With r2SCAN, we obtain for tetragonal VYSi [#129] a unit cell volume of 114.1 Å³ and a number of formula units Z of 2.

Calculations on half-Heusler RuNbSb [#216] with r2SCAN yield a unit cell volume of 233.9 Å³, a number of atoms in the cell of 12 and a volume per atom of 19.49 Å³.

With PBEsol, we obtain for orthorhombic TaSn2ScO6 [#25] a unit cell volume of 135.9 Å³ and a number of atoms in the cell of 10.

Calculations on Au3Sc3S3Te2Se [Cm] with PBEsol yield a unit cell volume (Z = 2) of 547.6 Å³.